LaMgSi (space group I4/mmm) by r²SCAN -> Mg quadrupolar coupling constant C_Q (absolute value) 1.22 MHz, highest pure quadrupole resonance frequency of magnesium 0.330 MHz, silicon electric field gradient (V_zz) 1.56 ×10²¹ V/m², (V_xx − V_yy)/V_zz at the Si site 0.00
ZrPd5Ge (space group P4/mmm) by r²SCAN -> partial DOS of Zr 4d states at E_F per eV and Zr atom 0.27, partial DOS of Pd 4d states at E_F per eV and Pd atom 0.13, partial DOS of Ge 4s states at E_F per eV and Ge atom 0.11, partial DOS of Ge 4p states at E_F per eV and Ge atom 0.38